DFT results

We ran r2SCAN+rVV10 on non-crystalline 45HfO2·28SiO2·18MgO·9TiO2 (remark: a learned potential made the glass; this method failed its lab check; its conductivities tend to be low) and found that its Allen-Feldman thermal conductivity (600 K) is 0.914 W/(m K).
We ran r2SCAN+rVV10 on non-crystalline 89SiO2·4.7Al2O3·6.3SrO (remark: a learned potential made the glass; this method failed its lab check; its conductivities tend to be low) and found that its Allen-Feldman thermal conductivity (100 K) is 0.441 W/(m K), its Allen-Feldman thermal conductivity (150 K) is 0.616 W/(m K), its Allen-Feldman thermal conductivity (200 K) is 0.738 W/(m K), its Allen-Feldman thermal conductivity (250 K) is 0.828 W/(m K), its Allen-Feldman thermal conductivity (400 K) is 0.989 W/(m K) and its Allen-Feldman thermal conductivity (500 K) is 1.05 W/(m K).
When amorphous Si69Y31 oxynitride with 50% N is calculated with r2SCAN+rVV10 (remark: a learned potential made the glass; this method failed its lab check; its conductivities tend to be low), the Allen-Feldman thermal conductivity (600 K) is 1.04 W/(m K).
We ran r2SCAN+rVV10 on non-crystalline Ge19Si44Te37 (remark: a learned potential made the glass; this method failed its lab check; its conductivities tend to be low) and found that its Allen-Feldman thermal conductivity (100 K) is 0.141 W/(m K), its Allen-Feldman thermal conductivity (150 K) is 0.154 W/(m K), its Allen-Feldman thermal conductivity (200 K) is 0.161 W/(m K), its Allen-Feldman thermal conductivity (250 K) is 0.165 W/(m K), its Allen-Feldman thermal conductivity (400 K) is 0.170 W/(m K) and its Allen-Feldman thermal conductivity (500 K) is 0.171 W/(m K).
When non-crystalline 55.1Al2O3·31.8Li2O·13.1SiO2 is calculated with r2SCAN+rVV10 (remark: a learned potential made the glass; this method failed its lab check; its conductivities tend to be low), the Allen-Feldman thermal conductivity (600 K) is 1.63 W/(m K).
We ran r2SCAN+rVV10 on non-crystalline Si0.86Mg0.14O1.353N0.338 (remark: a learned potential made the glass; this method failed its lab check; its conductivities tend to be low) and found that its Allen-Feldman thermal conductivity (100 K) is 0.460 W/(m K), its Allen-Feldman thermal conductivity (150 K) is 0.678 W/(m K), its Allen-Feldman thermal conductivity (200 K) is 0.833 W/(m K), its Allen-Feldman thermal conductivity (250 K) is 0.945 W/(m K), its Allen-Feldman thermal conductivity (400 K) is 1.14 W/(m K) and its Allen-Feldman thermal conductivity (500 K) is 1.21 W/(m K).
When non-crystalline Ge35Te34S31 is calculated with r2SCAN+rVV10 (remark: a learned potential made the glass; this method failed its lab check; its conductivities tend to be low), the Allen-Feldman thermal conductivity (100 K) is 0.130 W/(m K), the Allen-Feldman thermal conductivity (150 K) is 0.139 W/(m K), the Allen-Feldman thermal conductivity (200 K) is 0.142 W/(m K), the Allen-Feldman thermal conductivity (250 K) is 0.144 W/(m K), the Allen-Feldman thermal conductivity (400 K) is 0.147 W/(m K) and the Allen-Feldman thermal conductivity (500 K) is 0.147 W/(m K).
When amorphous Ge18Ga16Te66 is calculated with r2SCAN+rVV10 (remark: a learned potential made the glass; this method failed its lab check; its conductivities tend to be low), the Allen-Feldman thermal conductivity (100 K) is 0.126 W/(m K), the Allen-Feldman thermal conductivity (150 K) is 0.131 W/(m K), the Allen-Feldman thermal conductivity (200 K) is 0.133 W/(m K), the Allen-Feldman thermal conductivity (250 K) is 0.134 W/(m K), the Allen-Feldman thermal conductivity (400 K) is 0.135 W/(m K) and the Allen-Feldman thermal conductivity (500 K) is 0.135 W/(m K).
We ran r2SCAN+rVV10 on amorphous As10In6Te76Se8 (remark: a learned potential made the glass; this method failed its lab check; its conductivities tend to be low) and found that its Allen-Feldman thermal conductivity (600 K) is 0.140 W/(m K).
When non-crystalline 50Nb2O5·27La2O3·23Al2O3 is calculated with r2SCAN+rVV10 (remark: a learned potential made the glass; this method failed its lab check; its conductivities tend to be low), the Allen-Feldman thermal conductivity (100 K) is 0.393 W/(m K), the Allen-Feldman thermal conductivity (150 K) is 0.538 W/(m K), the Allen-Feldman thermal conductivity (200 K) is 0.643 W/(m K), the Allen-Feldman thermal conductivity (250 K) is 0.718 W/(m K), the Allen-Feldman thermal conductivity (400 K) is 0.845 W/(m K) and the Allen-Feldman thermal conductivity (500 K) is 0.886 W/(m K).
When non-crystalline B37N32H31 (at.%, ρ = 2.405 g/cm³) is calculated with r2SCAN+rVV10 (remark: a learned potential made the glass; the glass is under strong stress; this method failed its lab check; its conductivities tend to be low), the Allen-Feldman thermal conductivity (600 K) is 2.18 W/(m K).
When non-crystalline Sb43S57 is calculated with r2SCAN+rVV10 (remark: a learned potential made the glass; this method failed its lab check; its conductivities tend to be low), the Allen-Feldman thermal conductivity (100 K) is 0.161 W/(m K), the Allen-Feldman thermal conductivity (150 K) is 0.183 W/(m K), the Allen-Feldman thermal conductivity (200 K) is 0.195 W/(m K), the Allen-Feldman thermal conductivity (250 K) is 0.201 W/(m K), the Allen-Feldman thermal conductivity (400 K) is 0.209 W/(m K) and the Allen-Feldman thermal conductivity (500 K) is 0.211 W/(m K).
When non-crystalline Sb37Te55Se8 is calculated with r2SCAN+rVV10 (remark: a learned potential made the glass; this method failed its lab check; its conductivities tend to be low), the Allen-Feldman thermal conductivity (100 K) is 0.158 W/(m K), the Allen-Feldman thermal conductivity (150 K) is 0.164 W/(m K), the Allen-Feldman thermal conductivity (200 K) is 0.167 W/(m K), the Allen-Feldman thermal conductivity (250 K) is 0.168 W/(m K), the Allen-Feldman thermal conductivity (400 K) is 0.170 W/(m K) and the Allen-Feldman thermal conductivity (500 K) is 0.170 W/(m K).
When amorphous Si71P18Ge11 oxide is calculated with r2SCAN+rVV10 (remark: a learned potential made the glass; this method failed its lab check; its conductivities tend to be low), the Allen-Feldman thermal conductivity (100 K) is 0.410 W/(m K), the Allen-Feldman thermal conductivity (150 K) is 0.551 W/(m K), the Allen-Feldman thermal conductivity (200 K) is 0.647 W/(m K), the Allen-Feldman thermal conductivity (250 K) is 0.716 W/(m K), the Allen-Feldman thermal conductivity (400 K) is 0.841 W/(m K) and the Allen-Feldman thermal conductivity (500 K) is 0.888 W/(m K).
When non-crystalline 29.9Ga2O3·48.1ZnO·22.1WO3 is calculated with r2SCAN+rVV10 (remark: a learned potential made the glass; this method failed its lab check; its conductivities tend to be low), the Allen-Feldman thermal conductivity (100 K) is 0.399 W/(m K), the Allen-Feldman thermal conductivity (150 K) is 0.513 W/(m K), the Allen-Feldman thermal conductivity (200 K) is 0.587 W/(m K), the Allen-Feldman thermal conductivity (250 K) is 0.639 W/(m K), the Allen-Feldman thermal conductivity (400 K) is 0.721 W/(m K) and the Allen-Feldman thermal conductivity (500 K) is 0.747 W/(m K).
When non-crystalline 88.3TiO2·11.7Al2O3 is calculated with r2SCAN+rVV10 (remark: a learned potential made the glass; this method failed its lab check; its conductivities tend to be low), the Allen-Feldman thermal conductivity (600 K) is 1.51 W/(m K).